DFT results

Bi2MgI2 [R-3m, No. 166] (temperature: 300, bands: hse06, doping: 19) was studied in Boltzmann transport at a constant relaxation time (r2SCAN's bands fitted to HSE06's, with spin-orbit coupling), where its Seebeck coefficient with 10¹⁹ holes per cm³ at 300 K from the bands alone equals 245 μV/K, its conductivity mass with 10¹⁹ holes per cm³ at 300 K equals 0.37 mₑ, its complexity factor with 10¹⁹ holes per cm³ at 300 K equals 2.3, its peak power factor with holes at 300 K for 10 fs equals 5.4 μW/(cm K²), its peak power factor with holes at 300 K for 10 fs along the best axis equals 7.3 μW/(cm K²) and its ratio of the best axis's peak power factor with holes at 300 K to the worst axis's at that doping equals 4.3. Within Boltzmann transport at a constant relaxation time (r2SCAN's bands fitted to HSE06's, with spin-orbit coupling), niobium pentachloride [C2/m, No. 12] (temperature: 300, bands: hse06, doping: 19) is found to have a Seebeck coefficient with 10¹⁹ holes per cm³ at 300 K from the bands alone of 504 μV/K, a conductivity mass with 10¹⁹ holes per cm³ at 300 K of 3.81 mₑ, a complexity factor with 10¹⁹ holes per cm³ at 300 K of 1.5, a peak power factor with holes at 300 K for 10 fs of 10.1 μW/(cm K²), a peak power factor with holes at 300 K for 10 fs along the best axis of 16.3 μW/(cm K²) and a ratio of the best axis's peak power factor with holes at 300 K to the worst axis's at that doping of 19.8.